Simulation summary

According to r2SCAN, Ba6GaGe2 (Immm, orthorhombic) has an E_hull of 86 meV per atom, a cohesive energy of 2.99 eV/atom, a density of states at the Fermi level of 0.72 per eV per atom, a γ_band of 15.30 mJ/(mol K²) and a ρ of 4.55 g cm⁻³.

At the r2SCAN level, B2CaIrO6 (R-3, rhombohedral) shows a heat capacity at 50 K and constant volume of 18 J/(mol K), a heat capacity at 100 K and constant volume of 58 J/(mol K), a heat capacity at 200 K and constant volume of 118 J/(mol K), a heat capacity at 298 K and constant volume of 156 J/(mol K), a heat capacity at 600 K and constant volume of 212 J/(mol K) and a heat capacity at 1000 K and constant volume of 234 J/(mol K).

At the r2SCAN level, BFeTa (P-62m, hexagonal) shows a heat capacity per unit mass at room temperature of 0.249 kJ/(kg K) and a molar electronic heat capacity Ce of 0.9 J/(mol K).

According to r2SCAN, Na2PtO3 (Fddd) has a heat capacity at 50 K and constant volume of 13.2 J/(mol K), a heat capacity at 100 K and constant volume of 45.0 J/(mol K), a heat capacity at 200 K and constant volume of 93.0 J/(mol K), a heat capacity at 298 K and constant volume of 117.6 J/(mol K), a heat capacity at 600 K and constant volume of 140.4 J/(mol K) and a heat capacity at 1000 K and constant volume of 145.8 J/(mol K).

According to r2SCAN, GaSiY (P63/mmc, hexagonal) has an E_hull of 29 meV per atom, a cohesive energy of 4.58 eV/atom, a density of states at the Fermi level of 0.19 per eV per atom, a γ_band of 1.38 mJ/(mol K²) and a ρ of 5.28 g cm⁻³.

According to r2SCAN, Ag5InSc6 (Cmmm, orthorhombic) has an E_hull of 8 meV per atom, a cohesive energy of 3.73 eV/atom, a density of states at the Fermi level of 0.66 per eV per atom, a γ_band of 18.7 mJ/(mol K²) and a ρ of 6.28 g cm⁻³.

According to r2SCAN, Ta2WGa2 (P4/mbm) has an E_hull of 42 meV per atom, a cohesive energy of 6.13 eV/atom, a density of states at the Fermi level of 0.27 per eV per atom, a γ_band of 3.20 mJ/(mol K²), a ρ of 14.32 g cm⁻³ and a formation enthalpy with spin-orbit coupling of -0.226 eV/atom.

According to r2SCAN, MgPd2Sn2 (Pmmn, orthorhombic) has an E_hull of 0.0 meV per atom, a cohesive energy of 3.84 eV/atom, a density of states at the Fermi level of 0.29 per eV per atom, a γ_band of 3.40 mJ/(mol K²), a ρ of 8.01 g cm⁻³ and a formation enthalpy with spin-orbit coupling of -0.549 eV/atom.

At the r2SCAN level, Ca3P4 (Fdd2, orthorhombic) shows a heat capacity at 50 K and constant volume of 30.8 J/(mol K), a heat capacity at 100 K and constant volume of 89.6 J/(mol K), a heat capacity at 200 K and constant volume of 142.1 J/(mol K), a heat capacity at 298 K and constant volume of 158.2 J/(mol K), a heat capacity at 600 K and constant volume of 170.1 J/(mol K) and a heat capacity at 1000 K and constant volume of 172.9 J/(mol K).

According to r2SCAN+rVV10, amorphous boron germanium silicon oxide (B0.68Ge0.16Si0.16O1.66) (remark: a learned potential made the glass) has a vibrational entropy at 300 K of 1.76 k_B per atom and a zero-point vibrational energy (ZPVE) of 117 meV per atom.

At the r2SCAN+rVV10 level, ordered Ba0.5Sr0.5Cu (P63mc, hexagonal) shows an E_hull of 5 meV per atom, a cohesive energy of 3.14 eV/atom, a density of states at the Fermi level of 0.46 per eV per atom, a γ_band of 2.16 mJ/(mol K²) and a ρ of 4.49 g cm⁻³.

At the r2SCAN+rVV10 level, amorphous silicon boron calcium aluminum oxide (Si0.41B0.23Ca0.19Al0.17O1.61) (remark: a learned potential made the glass) shows a vibrational entropy at 300 K of 1.83 k_B per atom and a zero-point vibrational energy (ZPVE) of 101 meV per atom.

According to r2SCAN, Ba6CaSr5 (Immm, orthorhombic) has an E_hull of 2 meV per atom, a cohesive energy of 1.96 eV/atom, a density of states at the Fermi level of 0.56 per eV per atom, a γ_band of 15.8 mJ/(mol K²) and a ρ of 2.97 g cm⁻³.

According to r2SCAN, harmonic, at constant volume, GaInTe4Zn (I-4, tetragonal) has a molar heat capacity at constant volume at 298 K (harmonic, r²SCAN) of 168.7 J/(mol K).

At the r2SCAN level, Ag2O6TeZr (R-3, rhombohedral) shows a S_vib(50 K) of 23 J/(mol K), a S_vib(100 K) of 74 J/(mol K), a S_vib(200 K) of 167 J/(mol K), a S_vib(298 K) of 240 J/(mol K), a S_vib(600 K) of 394 J/(mol K) and a S_vib(1000 K) of 516 J/(mol K).

According to r2SCAN, AuBaSr2 (R-3m, rhombohedral) has an E_hull of 42 meV per atom, a cohesive energy of 2.67 eV/atom, a density of states at the Fermi level of 0.41 per eV per atom, a γ_band of 3.92 mJ/(mol K²), a ρ of 4.33 g cm⁻³ and a formation enthalpy with spin-orbit coupling of -0.406 eV/atom.

According to r2SCAN, ZnSnAsP (R3m) has a S_vib(50 K) of 18.0 J/(mol K), a S_vib(100 K) of 48.4 J/(mol K), a S_vib(200 K) of 99.2 J/(mol K), a S_vib(298 K) of 134.4 J/(mol K), a S_vib(600 K) of 201.2 J/(mol K) and a S_vib(1000 K) of 251.6 J/(mol K).

According to r2SCAN, Ga2Ni3PtY2 (P3m1, trigonal) has an E_hull of 76 meV per atom, a cohesive energy of 4.89 eV/atom, a density of states at the Fermi level of 0.53 per eV per atom, a γ_band of 10.00 mJ/(mol K²), a ρ of 8.42 g cm⁻³ and a formation enthalpy with spin-orbit coupling of -0.686 eV/atom.

According to r2SCAN, AuPdZn (I4mm, tetragonal) has an E_hull of 44 meV per atom, a cohesive energy of 3.36 eV/atom, a density of states at the Fermi level of 0.31 per eV per atom, a γ_band of 2.22 mJ/(mol K²), a ρ of 13.43 g cm⁻³ and a formation enthalpy with spin-orbit coupling of -0.364 eV/atom.

According to r2SCAN+rVV10, GeLa6S4 (Cmcm, orthorhombic) has an E_hull of 36 meV per atom, a cohesive energy of 5.76 eV/atom, a density of states at the Fermi level of 0.66 per eV per atom, a γ_band of 17.1 mJ/(mol K²) and a ρ of 5.71 g cm⁻³.

At the r2SCAN+rVV10 level, Rb2NaPaTe4 (P2/m) shows a heat capacity at 50 K and constant volume of 117.6 J/(mol K), a heat capacity at 100 K and constant volume of 170.4 J/(mol K), a heat capacity at 200 K and constant volume of 191.2 J/(mol K), a heat capacity at 298 K and constant volume of 196.0 J/(mol K), a heat capacity at 600 K and constant volume of 198.4 J/(mol K) and a heat capacity at 1000 K and constant volume of 199.2 J/(mol K).

At the r2SCAN+rVV10 level, Bi3LaRh (Pbcm, orthorhombic) shows an E_hull of 31 meV per atom, a cohesive energy of 4.17 eV/atom, a density of states at the Fermi level of 0.48 per eV per atom, a γ_band of 5.65 mJ/(mol K²), a ρ of 10.64 g cm⁻³ and a formation enthalpy with spin-orbit coupling of -0.604 eV/atom.

At the r2SCAN level, La2Ag (P4/mmm) shows an E_hull of 16 meV per atom, a cohesive energy of 3.74 eV/atom, a density of states at the Fermi level of 1.16 per eV per atom, a γ_band of 8.22 mJ/(mol K²) and a ρ of 6.91 g cm⁻³.

According to r2SCAN, Cu2InScO4 (C2/m) has a min. optical phonon freq. at Γ (imag. as negative) of 70.64 cm-1, an average linear thermal expansion coefficient at room temperature of 2.639 ppm/K, a macroscopic Grüneisen parameter at room temperature of 0.432, a Cp(300 K) of 159.36 J/(mol K) and a S at 298.15 K of 187.28 J/(mol K).